Calculations on the 237Np Mössbauer spectrum of Rb2Np3ZrO12 (R-3m) with DFT (r2SCAN) yield an isomeric shift of Np referred to NpAl2 of -63 mm/s.

With DFT (r2SCAN), we obtain for the 237Np Mössbauer resonance in Np2O2S (P-3m1, No. 164) an isomeric shift of Np referred to NpAl2 of 22 mm/s.

Calculations on the 237Np Mössbauer resonance in K2ScNpSe4 (P2/m, No. 10) with r2SCAN+rVV10 yield an isomeric shift of Np referred to NpAl2 of 21 mm/s.

Calculations on the 237Np Mössbauer resonance in K3NpV2Se6 (C2/m, No. 12) with r2SCAN+rVV10 yield an isomeric shift of Np referred to NpAl2 of 3 mm/s.

Calculations on the 237Np Mössbauer spectrum of K3NpTi2O8 (P-3m1) with DFT (r2SCAN) yield an isomeric shift of Np referred to NpAl2 of -39 mm/s.

With r2SCAN+rVV10, we obtain for the 237Np Mössbauer resonance in Tl3Ce2NpS6 (C2/m, No. 12) an isomeric shift of Np referred to NpAl2 of 20 mm/s.